SnRhLu in P31m, no. 157, platinum substitutional on rhodium (next to 6 Lu and 3 Sn), 1 of 9 replaced by HSE06 (remark: doubtful: it includes the strain energy of another functional's geometry) => substitution energy -0.8 eV
cobalt distannide in I4/mcm, no. 140, hafnium substitutional on cobalt, 1 of 8 replaced by PBEsol => substitution energy 0.2 eV
W3ReSe8 in Imm2, S substituting for Se (site 4 of 4), 1 in 16 by rVV10 => substitution energy -0.7 eV